First-principles data

| Crystal | Symmetry | Theory | Hull distance [meV atom⁻¹] | Cohesion energy [eV per atom] | Density of states at the Fermi energy [per eV per atom] | Band-structure Sommerfeld coefficient γ_band [mJ/(mol K²)] | Calculated density [g/cc] |
|---|---|---|---|---|---|---|---|
| Gd3ZnO | Pm-3m | DFT-r2SCAN | 79 | 4.58 | 0.52 | 6.15 | 8.43 |